{"formula": "Ti6InBi", "sg": "Pm-3", "xc": "r2SCAN meta-GGA", "Ti–Ti nearest-neighbor distance [Å]": 2.61, "minimum titanium–indium bond distance d_min [Å]": 2.96, "minimum titanium–bismuth bond distance d_min [Å]": 2.98}
{"formula": "trigonal O6Rh2Sr", "sg": "P-31m", "xc": "r2SCAN meta-GGA", "minimum rhodium–oxygen bond distance d_min [Å]": 1.95, "minimum strontium–oxygen bond distance d_min [Å]": 2.52}
{"formula": "rhombohedral Fe4V3", "sg": "R-3", "xc": "r2SCAN meta-GGA", "minimum vanadium–iron bond distance d_min [Å]": 2.51, "Fe–Fe nearest-neighbor distance [Å]": 2.53}
{"formula": "rhombohedral NiSc2Zn3", "sg": "R-3m", "xc": "r2SCAN meta-GGA", "Zn–Zn nearest-neighbor distance [Å]": 2.55, "minimum nickel–zinc bond distance d_min [Å]": 2.56, "minimum scandium–nickel bond distance d_min [Å]": 2.98}
{"formula": "triclinic C11H8O3", "sg": "P-1", "xc": "r2SCAN+rVV10", "minimum carbon–hydrogen bond distance d_min [Å]": 1.08, "minimum carbon–oxygen bond distance d_min [Å]": 1.22, "C–C nearest-neighbor distance [Å]": 1.36}
{"formula": "tetragonal ordered LiTa0.5Nb0.5OsSi", "sg": "P-4m2", "xc": "r2SCAN meta-GGA", "minimum lithium–niobium bond distance d_min [Å]": 2.61, "minimum lithium–silicon bond distance d_min [Å]": 2.61, "minimum osmium–silicon bond distance d_min [Å]": 2.62, "minimum tantalum–osmium bond distance d_min [Å]": 2.62}
{"formula": "tetragonal Fe2MnRh3", "sg": "P4/mmm", "xc": "r2SCAN meta-GGA", "minimum iron–rhodium bond distance d_min [Å]": 2.56, "minimum manganese–rhodium bond distance d_min [Å]": 2.66}
{"formula": "monoclinic Au4Pd", "sg": "C2/m", "xc": "r2SCAN meta-GGA", "Au–Au nearest-neighbor distance [Å]": 2.82, "minimum palladium–gold bond distance d_min [Å]": 2.82}
{"formula": "orthorhombic Cs2GaLi3O4", "sg": "Ibam", "xc": "r2SCAN meta-GGA", "minimum gallium–oxygen bond distance d_min [Å]": 1.87, "minimum lithium–oxygen bond distance d_min [Å]": 1.98, "minimum cesium–oxygen bond distance d_min [Å]": 3.22}
{"formula": "monoclinic As3SeSn4", "sg": "C2/m", "xc": "r2SCAN+rVV10", "minimum tin–arsenic bond distance d_min [Å]": 2.85, "minimum tin–selenium bond distance d_min [Å]": 2.94}
{"formula": "Y2Co2Ga", "sg": "C2/c", "xc": "r2SCAN meta-GGA", "Co–Co nearest-neighbor distance [Å]": 2.26, "minimum cobalt–gallium bond distance d_min [Å]": 2.53, "minimum yttrium–cobalt bond distance d_min [Å]": 2.86}
{"formula": "hexagonal Re2Yb", "sg": "P63/mmc", "xc": "r2SCAN meta-GGA", "Re–Re nearest-neighbor distance [Å]": 2.61, "minimum ytterbium–rhenium bond distance d_min [Å]": 3.10}